Calculated properties

Formula	Symmetry	System	Functional	Remark	Result
Ni0.75Cr0.25O	Fm-3m	random alloy	r²SCAN+U	The cell didn't keep the structure that is given, since it was strained by 4%, so its values are those of a distorted form	mixing energy 44.5 meV/atom; interaction parameter 0.474 eV per shared site; density 6.35 g/cm³; volume above Vegard's law -2.7 %
Y3MgIn2	Cmmm	-	r2SCAN meta-GGA	-	phonon energy below which half of the resistivity at 77 K lies 11 meV
AlScZn	P6̄m2, no. 187	-	r2SCAN meta-GGA	-	interband ε2 (0.5 eV) 12; interband ε2 (0.75 eV) 34; interband ε2 (1 eV) 26; interband ε2 (1.25 eV) 23; interband ε2 (1.5 eV) 22; interband ε2 (2 eV) 13
Al₄O₁₅Sr₆Y₂	C2, no. 5	-	r2SCAN meta-GGA	-	mean electron mass 0.45 electron masses
CaMgAuIn	C2/m	-	r2SCAN meta-GGA	-	states at the Fermi level 0.41 per eV per atom
CTi₂Zn	R3̄m, no. 166	-	r2SCAN meta-GGA	-	plasma frequency 3.61 eV; rms Fermi velocity 3.37 ×10⁵ m/s; resistivity times mean free path 14.5 ×10⁻¹⁶ Ω m²; lowest plasma frequency 3.06 eV; highest plasma frequency 3.86 eV; resistivity times mean free path along best axis 12.4 ×10⁻¹⁶ Ω m²
MnPtY	Pmma, no. 51	-	DFT (PBEsol)	not the ground state; without LO-TO splitting	top optical phonon 287 cm⁻¹
Ca₆O₈Ti	Fm3̄m, no. 225	electrons as charge carriers	r²SCAN + SOC	-	Seebeck coefficient at 600 K (doping 1e+18 per cm³) -776 μV/K; Seebeck coefficient at 600 K (doping 1e+19 per cm³) -578 μV/K; Seebeck coefficient at 600 K (doping 1e+20 per cm³) -381 μV/K; Seebeck coefficient at 600 K (doping 1e+21 per cm³) -192 μV/K